Simulation summary

PBE predicts that Lu2MnAg5B2 (space group P4/mbm) (remark: another spin order may be lower) has a total spin moment per formula unit of 3.77 μB.
r2SCAN gives Ba2SnGeO6 (space group R-3m) a total spin moment per formula unit of 0.00 μB.
r2SCAN gives AgSc5S8 (space group F-43m) a total spin moment per formula unit of 0.00 μB.
r2SCAN predicts that Pd5InSe2 (space group I4/mmm) has a total spin moment per formula unit of 0.00 μB.
r²SCAN+rVV10 predicts that Li2ICl (space group Fd-3m) has a total spin moment per formula unit of 0.00 μB.
LDA predicts that BiPdTe (space group P-3m1) has a total spin moment per formula unit of 0.00 μB.
r2SCAN predicts that BaGa2TiO6 (space group R3m) has a total spin moment per formula unit of 0.00 μB.
r²SCAN+rVV10 predicts that NaTaSe2 (space group P63/mmc) has a total spin moment per formula unit of 0.00 μB.
r²SCAN+U predicts that Ba7U7O24 (space group P1) (remark: the magnetic order is undecided) has a total spin moment per formula unit of 2.00 μB.
r²SCAN+rVV10 gives Pu2OBr3 (space group C2/m) a total spin moment per formula unit of 0.00 μB.
r²SCAN+U predicts that MnAlAsO6 (space group P312) has a total spin moment per formula unit of 0.00 μB.
r²SCAN+D4 predicts that AlTeBr3Cl4 (space group R3m) has a total spin moment per formula unit of 0.00 μB.
r²SCAN+rVV10 gives In4Al4SbAs7 (space group P1) a total spin moment per formula unit of 0.00 μB.
r²SCAN+rVV10 gives Bi2CuInO6 (space group P21/c) a total spin moment per formula unit of 0.00 μB.
r²SCAN+rVV10 gives ThCuSn (space group P63/mmc) (remark: the magnetic order is undecided) a total spin moment per formula unit of 0.40 μB.
r2SCAN predicts that Sb2(PO4)3 (space group R-3) has a total spin moment per formula unit of 1.00 μB.
r2SCAN predicts that AlB2-type CrB2 (remark: other calculations of this phase find no net moment) has a total spin moment per formula unit of 2.06 μB.
r2SCAN gives Ca3Pd (space group Pnma) a total spin moment per formula unit of 0.00 μB.
r2SCAN gives Y2Bi2Te (space group P4/nmm) a total spin moment per formula unit of 0.00 μB.
r²SCAN+U gives Ca3CoMnO6 (space group C2/c) a total spin moment per formula unit of 0.00 μB.
PBEsol predicts that Mn2CoPdNi4 (space group Pmmm) (remark: another spin order may be lower) has a total spin moment per formula unit of 9.40 μB.
r²SCAN+U predicts that VO2 (space group P4/nmm) has a total spin moment per formula unit of 0.00 μB.
PBE gives BeFeF4 (space group Cmcm) a total spin moment per formula unit of 0.00 μB.
r²SCAN+U gives LuFe2O5 (space group P21/c) a total spin moment per formula unit of 0.00 μB.